DFT results

At the PET-OMat-S (machine-learned potential) level, Fe6CoGe (P4/mmm) shows a volume of the conventional unit cell of 93.48 Å³ and a number of formula units Z of 1. According to HISS, tetragonal CuTl3Sb2Te2 (P-4m2) has a unit cell volume of 268.5 Å³ and a number of formula units Z of 1. At the hybrid DFT (HSE06) level, Cs4RbAgO2Se (P4/mmm) shows a unit-cell volume of 333.4 Å³ and a number of atoms in the cell of 9. According to PET-MAD-S 1.6+D3(BJ) (machine-learned potential), Cs2Rb2TeHI (Imm2) has a volume of the conventional unit cell of 599.1 Å³ and a number of formula units Z of 2. According to DFT-PBEsol, trigonal Ga5AlPSb5 (P3m1) has a volume of the conventional unit cell of 326.2 Å³ and a number of formula units Z of 1. At the DFT (r2SCAN) level, rhombohedral In2Ga3NAs4 (R3m) shows a volume of the conventional unit cell (hexagonal axes, Z = 3) of 669.4 Å³. According to PET-OMat-S (machine-learned potential), LaIrH6 (R-3m) has a cell volume V (hexagonal axes, 24 atoms) of 226.0 Å³ and a volume per atom of 9.418 Å³. According to DFT (r2SCAN), Ba3Ga2Ge2 (Immm) has a cell volume of 437.1 Å³ and a number of formula units Z of 2. At the r²SCAN+rVV10 level, Sn3S13 (Cm) shows a conventional cell volume of 782.4 Å³ and a number of formula units Z of 2. At the MACE-MPA-0 (machine-learned potential) level, Cu3Au-type ScPt3 shows a unit cell volume of 65.00 Å³, a number of atoms in the cell of 4 and a volume per atom of 16.25 Å³. At the DFT-PBEsol level, tetragonal ThFeCoSi2 (I-4m2) shows a volume of the conventional unit cell (10 atoms) of 152.1 Å³. At the DFT (r2SCAN) level, Gd2Ag (I4/mmm) shows a cell volume V (Z = 2) of 163.9 Å³. At the DFT (r2SCAN) level, orthorhombic Nb5Pt (Cmmm) shows a unit cell volume (12 atoms) of 209.2 Å³ and a volume per atom of 17.43 Å³. At the r²SCAN+D4 level, hexagonal Mo2Si3As3SeS3 (P-6) shows a cell volume (Z = 2) of 517.2 Å³. At the DFT-PBE level, cubic CdTe (Fm-3m) shows a volume of the conventional unit cell of 2347 Å³, a number of atoms in the cell of 64 and a volume per atom of 36.67 Å³. At the DFT (r2SCAN) level, orthorhombic Ca2GeSe4 (Cmmm) shows a unit cell volume (14 atoms) of 389.9 Å³. At the DFT (r2SCAN) level, orthorhombic La4P3Se (Cmmm) shows a volume of the unit cell of 448.3 Å³, a number of formula units Z of 2 and a volume per atom of 28.02 Å³. According to OFR2, tetragonal Nb3Ru4Ti (I4/mmm) has a volume of the conventional unit cell of 243.9 Å³ and a number of formula units Z of 2. According to DFT (r2SCAN), monoclinic TiNbCN (C2/m) has a unit-cell volume (32 atoms) of 334.1 Å³. At the PET-OMat-S (machine-learned potential) level, cubic Cu (Fm-3m) shows a unit cell volume (4 atoms) of 47.13 Å³ and a volume per atom of 11.78 Å³. According to MACE-MPA-0 (machine-learned potential), orthorhombic Ca2Pt2SiGe5 (Amm2) has a cell volume of 400.0 Å³ and a number of atoms in the cell of 20. At the DFT (r2SCAN) level, MgO (Pm-3m) shows a unit cell volume (Z = 1) of 18.06 Å³. At the hybrid DFT (HSE06) level, MgBeSe2 (Cm) shows a unit cell volume of 340.9 Å³, a number of atoms in the cell of 16 and a volume per atom of 21.31 Å³. According to MS1, IrCu2 (C2/m) has a volume of the conventional unit cell (12 atoms) of 147.1 Å³. At the r²SCAN+rVV10 level, monoclinic Cd2Zn5I12 (P2_1/m) shows a volume of the unit cell (38 atoms) of 1373 Å³ and a volume per atom of 36.14 Å³. According to DFT-PBEsol, wurtzite SiGe has a cell volume V of 84.84 Å³ and a number of formula units Z of 2. According to DFT (r2SCAN), monoclinic LaGa3O3 (P2_1/m) has a volume of the conventional unit cell (14 atoms) of 262.1 Å³ and a volume per atom of 18.72 Å³. At the PET-MAD-S 1.6 (machine-learned potential) level, monoclinic ZrTi7Se8 (Cm) shows a volume of the unit cell of 574.7 Å³ and a number of formula units Z of 2. According to r²SCAN+rVV10, HgGaS2Cl (I-4) has a unit-cell volume of 985.6 Å³, a number of formula units Z of 8 and a volume per atom of 24.64 Å³. According to WC, Cs3Au2I (P4/mmm) has a unit cell volume (Z = 1) of 238.4 Å³. At the DFT-PBEsol level, hexagonal MgGa2 (P6_3/mmc) shows a unit-cell volume of 110.1 Å³ and a number of formula units Z of 2. According to r²SCAN+rVV10, orthorhombic BiAlRuTe5 (Pnma) has a unit-cell volume of 937.9 Å³ and a number of atoms in the cell of 32.